Simulation summary

According to r2SCAN+rVV10, GaAlGe2Si4Te2 (P3m1) has a unit-cell volume of 245.7 Å³ and a number of formula units Z of 1.
At the r2SCAN+rVV10 level, tetragonal Mg2Cd3Se5 (I-4m2) shows a unit-cell volume of 548.2 Å³ and a number of formula units Z of 2.
At the r²SCAN level, tetragonal Pr2Zr2O5Se2 (I4/mmm) shows a unit-cell volume of 407.2 Å³ and a number of formula units Z of 2.
At the GGA-PBE level, orthorhombic WMoSi4 (Cmmm) shows a unit-cell volume of 163.6 Å³, a number of formula units Z of 2 and a volume per atom of 13.63 Å³.
According to LAK, tetragonal YCrO4 (I41/a) has a unit-cell volume of 289.0 Å³ and a number of atoms in the cell of 24.
According to r²SCAN, Cs4Mn15S21 (C2/m) has a unit-cell volume (Z = 2) of 1654 Å³.
At the DFT-LDA level, tetragonal Zr4In (I4/m) shows a unit-cell volume of 212.9 Å³ and a number of atoms in the cell of 10.
At the r2SCAN+rVV10 level, tetragonal FeAlSb (I4/mmm) shows a unit-cell volume (Z = 4) of 221.4 Å³.
At the r2SCAN+U level, tetragonal Rb4Ni3F10 (I4/mmm) shows a unit-cell volume (Z = 2) of 500.5 Å³.
According to revPBE+D3(BJ), MgTe2 (R-3m) has a unit-cell volume (hexagonal axes, 9 atoms) of 286.2 Å³.
According to EAM (force field), orthorhombic Fe3Co2Pd (Cmmm) (remark: doubtful: it relaxed to a cell whose proportions differ from the given one's by over 8%) has a unit-cell volume (12 atoms) of 143.3 Å³.
According to GGA-PBEsol, orthorhombic CsKNa2Te2 (Pmma) has a unit-cell volume of 441.2 Å³, a number of atoms in the cell of 12 and a volume per atom of 36.77 Å³.
According to PET-MAD-S 1.6 (machine-learned potential), InBSb2 (P3m1) has a unit-cell volume of 102.0 Å³ and a number of atoms in the cell of 4.
According to LAK, tetragonal TiNbAl2 (P4/mmm) has a unit-cell volume (4 atoms) of 66.86 Å³ and a volume per atom of 16.72 Å³.
According to GGA-PBE, hexagonal TiIrBe (P-62m) has a unit-cell volume (Z = 3) of 113.8 Å³.
At the GGA-PBEsol level, hexagonal Tm2In (P63/mmc) shows a unit-cell volume of 164.0 Å³, a number of atoms in the cell of 6 and a volume per atom of 27.34 Å³.